formula & theory & result \\
\hline
Pnma LaScO3(001) on Ia-3d Y3Al5O12(110) & r²SCAN+rVV10 & shortest nearest-neighbor distance across the interface 1.74 Å \\
PtS$_2$(0001)/4H SiC(0001)A stack & r²SCAN+rVV10 & shortest nearest-neighbor distance across the interface 2.29 Å \\
InTe(111)/TlErS$_2$(0001) stack & r²SCAN+rVV10 & shortest nearest-neighbor distance across the interface 3.25 Å; interface dipole potential 0.242 eV \\
NbSe$_2$(0001)/SrMg$_2$Bi$_2$(0001) stack & r²SCAN+rVV10 & shortest nearest-neighbor distance across the interface 2.63 Å \\
Pd(110)/Ag$_3$AsS$_4$(010) stack & r²SCAN+rVV10 & shortest nearest-neighbor distance across the interface 2.28 Å; interface dipole potential -0.446 eV \\
TiAl(110)/InGaP$_2$(001) [zincblende (100)] stack & r²SCAN+rVV10 & shortest nearest-neighbor distance across the interface 2.58 Å; interface dipole potential -0.09 eV \\
P63/mmc Ta4AlC3(0001) on R-3c Al2O3(0001), fit 2 & r²SCAN+rVV10 & shortest nearest-neighbor distance across the interface 2.58 Å; interface dipole potential 1.39 eV \\
trigonal GeO$_2$(01-11)/Te(10-10) stack, coincidence cell 2 & r²SCAN+rVV10 & shortest nearest-neighbor distance across the interface 1.96 Å \\
NbC(100)/GeSb$_2$Te$_4$(0001) stack & r²SCAN+rVV10 & shortest nearest-neighbor distance across the interface 3.11 Å \\
InGaSb$_2$(100) [zincblende (110)]/CrSi$_2$(10-10) stack & r²SCAN+rVV10 & shortest nearest-neighbor distance across the interface 2.67 Å \\
P-3m1 Sc2C(01-11) on P63mc AlN(10-10) & r²SCAN+rVV10 & shortest nearest-neighbor distance across the interface 2.09 Å; interface dipole potential -0.343 eV \\
P63/mmc Tm(10-10) on I41/a BaMoO4(101) & r²SCAN+rVV10 & shortest nearest-neighbor distance across the interface 2.10 Å; interface dipole potential 1.89 eV \\
GaF$_3$(0001)/TeO$_3$(0001) stack, coincidence cell 3 & r²SCAN+rVV10 & shortest nearest-neighbor distance across the interface 1.83 Å \\
Al(100)/InGaN$_2$(100) [wurtzite (11-20)] stack & r²SCAN+rVV10 & shortest nearest-neighbor distance across the interface 1.89 Å; interface dipole potential 0.72 eV \\
ScPt$_3$(110)/CuCrO$_2$(01-12) stack & r²SCAN+rVV10 & shortest nearest-neighbor distance across the interface 2.12 Å; interface dipole potential 0.563 eV \\
Cu(100)/As$_2$Te$_3$(201) stack, coincidence cell 2 & r²SCAN+rVV10 & shortest nearest-neighbor distance across the interface 2.36 Å; interface dipole potential -0.166 eV \\
TaNi$_2$(001)/InGaSb$_2$(001) [zincblende (100)] stack & r²SCAN+rVV10 & shortest nearest-neighbor distance across the interface 2.51 Å; interface dipole potential 1.05 eV \\
Mn$_3$Ga(112)/YAlO$_3$(110) stack & r²SCAN+rVV10 & shortest nearest-neighbor distance across the interface 1.99 Å; interface dipole potential 1.60 eV \\
Ag(100)/cubic CdSe(100) stack & r²SCAN+rVV10 & shortest nearest-neighbor distance across the interface 2.74 Å; interface dipole potential -0.110 eV \\
YNi$_2$(110)/Sc$_2$O$_3$(110) stack & r²SCAN+rVV10 & shortest nearest-neighbor distance across the interface 1.93 Å; interface dipole potential 1.98 eV \\
P63/mmc Co(0001) on P63/m Ca5P3O12F(0001) & r²SCAN+rVV10 & shortest nearest-neighbor distance across the interface 2.06 Å; interface dipole potential 1.67 eV \\
Cu$_3$NbSe$_4$(100)/NaInSe$_2$(10-14) stack & r²SCAN+rVV10 & shortest nearest-neighbor distance across the interface 2.28 Å \\
Au(111)/hexagonal BN(0001) stack & r²SCAN+rVV10 & shortest nearest-neighbor distance across the interface 3.34 Å; interface dipole potential 0.76 eV \\
Sm(0001)/GaF$_3$(0001) stack & r²SCAN+rVV10 & shortest nearest-neighbor distance across the interface 2.26 Å \\